Calculated properties

r2SCAN gives ScMoN2 (R-3m, No. 166) a theoretical energy gap of 0.00 eV.
LDA predicts that an atomically thin sheet of copper germanate (C2/m, No. 12) (number of layers: 1) (remark: not the ground state; doubtful: it includes the strain energy of another functional's geometry) has a formation energy from the elements of -1.37 eV atom⁻¹.
HSE06 predicts that ZnB3O4(OH)3 (011) (P21/c, No. 14) (terminated by H (out of ZnH) over a half layer of H, O, Zn (out of ZnH) and BO2H, from the bulk band edges) has an E_vac − E_VBM of 7.92 eV.
r2SCAN gives eta-AuSn4 (Ccce, No. 68) (+0.8% uniaxial deformation along [001]) a lowest q = 0 optical phonon frequency ν_opt (minus sign if imaginary) of 31.37 cm⁻¹.
r2SCAN with HSE06 band edges predicts that Cd_S in CdBeS2 (I-42d, No. 122) (at the defect's most favorable μ limit) has an E_form (EF at midgap) of 2.38 eV.
r2SCAN+U gives NiGeF6 (P-31c, No. 163) a site-averaged Ni spin moment (incl. induced contributions) of 2 μB.
HSE06 predicts that N_O in TiSi2O6 (C2/c, No. 15) (8f site at (0.12, 0.07, 0.63)) (remark: further charges may be stable) has a transition level ε(+2/+3) measured from the VBM of 1.43 eV, a transition level ε(+2/+3) measured down from the CBM of 3.78 eV, a transition level ε(0/+2) measured from the VBM of 1.66 eV, a transition level ε(0/+2) measured down from the CBM of 3.55 eV, a transition level ε(-1/0) measured from the VBM of 2.39 eV and a transition level ε(-1/0) measured down from the CBM of 2.82 eV.
r2SCAN gives La2CoCuN (P4/mmm, No. 123) a Curie–Weiss θ of 462 K.
r2SCAN gives MoTiSiGe3 (C2) (-2.25% biaxial strain in the (010) plane) (remark: without LO-TO splitting) a highest optical phonon frequency at Γ of 406 cm⁻¹.
r2SCAN+rVV10 predicts that TlBiPo2 (R-3m, No. 166) has a phonon band centre of 59 cm⁻¹, a Debye characteristic temperature from the first moment of the phonon spectrum of 113 K, a largest phonon band gap of 0 cm⁻¹, a vibrational energy at 0 K of 10.9 meV per atom and a specific isochoric heat capacity cv at T = 298 K of 0.119 kJ/(kg K).
PBEsol predicts that MgZnMo2P4 (P-3m1, No. 164) has an average volume per atom of 15.6 A^3/atom.
vdW-DF3-opt2 gives Cs2Hg3S4 (Ibam, No. 72) a formation energy from the elements of -0.65 eV atom⁻¹.
r2SCAN predicts that MgHfO3 (R3c) has a theoretical minimum direct band gap of 5.93 eV and a bandgap calculated with spin–orbit coupling (SOC) of 5.84 eV.
r2SCAN predicts that Ti2SnN (10-10) (P63/mmc, No. 194) has a r2SCAN-calculated energy of nondissociative adsorption of H2 of -0.25 eV.
r2SCAN gives La3HfP5 (P63/mcm, No. 193) a nearest-neighbour Hf–P distance of 2.63 angstrom, a nearest-neighbour La–P distance of 2.97 angstrom and a P–P nearest-neighbor distance of 2.99 angstrom.
r2SCAN predicts that SrRhRuO6 (P312) (at 300 K) has a median group speed of heat-carrying modes in the direction of poorest heat conduction of 1.7 km/s and a κ-weighted median phonon lifetime for transport along the least conductive direction of 9.6 ps.
r2SCAN with HSE06 band edges predicts that Fe_In in In3AlN4 (Cm, No. 8) (crystallographic site 2a located at 0, 0, 0) has an unpaired electron number in the q = +2 state of 3, an unpaired electron number in the q = +1 state of 4 and an unpaired electron number in the q = 0 state of 5.
r2SCAN gives cubic spinel zinc silicate a formation energy from the elements of -2.16 eV atom⁻¹. Experiment gives Zn2SiO4 (R-3) a formation enthalpy of -1636.7 kJ/mol, or -2.4233 eV/atom (298 K).
r2SCAN+rVV10 gives melt-quenched amorphous SiAlSrON (24.2 at.% Si, 13.8 at.% Al, 3.8 at.% Sr, 29.1 at.% O and 29.1 at.% N) (remark: a learned potential made the glass) a phonon heat capacity Cv(500 K) in the harmonic approximation of 0.886 kJ/(kg K) and a phonon heat capacity Cv(600 K) in the harmonic approximation of 0.942 kJ/(kg K).
r2SCAN gives La2CrN4 (001) (Pnma, No. 62) (terminated by La over 2 N, from the bulk band edges) an E_vac − E_VBM of 3.19 eV.
r2SCAN gives ScTiAl4 (F-43m) a scandium 3d density of states at the Fermi energy per eV per scandium atom of 0.61, a titanium 3d density of states at the Fermi energy per eV per titanium atom of 1.12 and an aluminum 3p density of states at the Fermi energy per eV per aluminum atom of 0.12.
r2SCAN predicts that TiMo3Ga2C2 (P3m1) has a ρλ product along the least favorable axis of 82.3 ×10⁻¹⁶ Ω m².
r2SCAN+rVV10 predicts that Mn2VSe3 (P21/m, No. 11) has a net spin moment of 0.00 Bohr magnetons per atom.
r2SCAN predicts that ZrCo3 (R-3m, No. 166) has a zirconium 4d density of states at the Fermi energy per eV per zirconium atom of 0.70 and a cobalt 3d density of states at the Fermi energy per eV per cobalt atom of 1.02.
r2SCAN predicts that KLuSe2 (P-3m1, No. 164) has an average volume per atom of 28.2 A^3/atom.
r2SCANh gives chalcopyrite BeSiP2 an electronic dielectric constant of 8.30, a frequency of the lowest-lying optic mode at the zone centre of 200 cm⁻¹ and a highest Γ-point phonon frequency including LO–TO splitting of 624 cm⁻¹.
HSE06 + SOC predicts that free holes in Ag2HgSiTe4 (I-42m, No. 121) has a (S²σ/τ)_max at T = 300 K of 7.1 ×10¹⁰ W/(m K² s), a (S²σ/τ)_max at T = 600 K of 23 ×10¹⁰ W/(m K² s) and a (S²σ/τ)_max at T = 900 K of 40 ×10¹⁰ W/(m K² s).
r2SCAN predicts that Mg2AlVO6 (R3, No. 146) has a frequency of the highest polar LO mode of 832 cm⁻¹.
RPA@r2SCAN gives MgZr2Ti (P4/mmm) a formation energy from the elements of 0.01 eV atom⁻¹.
RS-DDH predicts that cesium hexafluoroosmate(V) (R-3m, No. 166) has a net spin moment of 0.38 Bohr magnetons per atom.
r2SCAN gives CaCd2NpO6 (R3) an on-site magnetic moment m_Np of 1.04 μB.
r2SCAN+U predicts that La2CuPtO6 (C2/m) has a Curie–Weiss θ of -4.7 K.